| crystal | space group | system | method | calculated band gap Eg [eV] |
|---|---|---|---|---|
| Rb2Co(H2P2O7)2·2H2O | P-1 | - | r2SCAN+U | 4.0 |
| C7H7NO3 | P-1 | - | DFT-HSE06 | 3.1 |
| AlNb4B | P4/mcc, No. 124 | (101) facet, 3.9 Å film | HSE12 | 0.0 |
| SrC2N4H2 | C2/c | - | r2SCANh | 5.3 |
| inverse trirutile WCr2O6 | - | - | DFT-HSE06 | 2.8 |
| InAl3P2Sb2 | R3m | - | DFT-HSE06 | 1.2 |
| Sc2PtCu2 | I4/mmm | - | DFT-HSE06 | 0.0 |
| Zn2Ti3O | P4132, No. 213 | (001) facet, 8.4 Å film | DFT-HSE06 | 0.0 |